{"formula": "LiSr2C3H", "sg": "No. 127", "xc": "r2SCAN", "formation energy per atom [eV atom⁻¹]": -0.3}
{"formula": "hexagonal Sm2O3", "sg": "No. 164", "case": "600 K", "xc": "r2SCAN", "lattice contribution to the thermal conductivity along a within one grain of size 100 nm [W/mK]": 2.5, "grain-interior phonon thermal conductivity parallel to b at 100 nm grain size [W/mK]": 2.5, "lattice thermal conductivity along the c axis within a single 100 nm grain [W/mK]": 2.2}
{"formula": "Zn2Rh7Ba3", "sg": "No. 166", "xc": "r2SCAN", "ρλ product along the least favorable axis [×10⁻¹⁶ Ω m²]": 53.4}
{"formula": "Cs2Al2O9P2", "sg": "No. 2", "xc": "r2SCAN", "rms atomic displacement of cesium per Cartesian direction at 0 K [Å]": 0.050, "rms atomic displacement of aluminum per Cartesian direction at 0 K [Å]": 0.047, "rms atomic displacement of phosphorus per Cartesian direction at 0 K [Å]": 0.044, "rms atomic displacement of oxygen per Cartesian direction at 0 K [Å]": 0.066}
{"formula": "alpha-CsHF2(112) surface", "case": "top layer F, then Cs2H2F2", "xc": "r2SCAN", "displacement of surface fluorine atoms away from the middle of the slab [Å]": -0.48}
{"formula": "Ru5Ti4Y", "sg": "No. 123", "xc": "r2SCAN", "L* value": 81, "a*": 1, "b* coordinate in CIELAB colour space": -2, "colour coordinate C* (CIELAB)": 2}
{"formula": "VOBrCl", "sg": "No. 5", "xc": "r2SCAN+U+rVV10", "per-atom electron population of the occupied Cl(3p) states": 5.4, "barycentre of the filled part of the Cl 3p band referenced to the valence band edge E_v [eV]": -2.38}
{"formula": "InZn8Au6", "sg": "No. 148", "xc": "r2SCAN", "hyperbolic bandwidth [eV]": 0.00, "average imaginary part of the interband relative permittivity (800–2500 nm)": 25}
{"formula": "AgScW2O8", "sg": "C2/c", "case": "at 300 K", "xc": "r2SCAN", "third-order force as a percentage of the second-order force for classical thermal displacements": 14, "percentage of the inverse lifetime of heat-carrying phonons due to four-phonon collisions": 9, "wave-like tunneling share of κ_L in percent": 12}
{"formula": "BeCuAgSnTe4", "sg": "I-4", "xc": "r2SCAN", "formation energy per atom [eV atom⁻¹]": -0.2}
{"formula": "Zr2CuSi", "sg": "P21/m", "xc": "r2SCAN", "incompressibility [GPa]": 138}
{"formula": "TaTlSr2O6", "sg": "No. 225", "xc": "PBEsol", "softest optical mode frequency at q = 0 (negative if unstable) [cm^-1]": -196.4, "one-third of the trace of the high-frequency dielectric tensor": 4.940, "n_∞ (orientational average)": 2.223, "optical anisotropy Δn (n_e − n_o)": 0.000}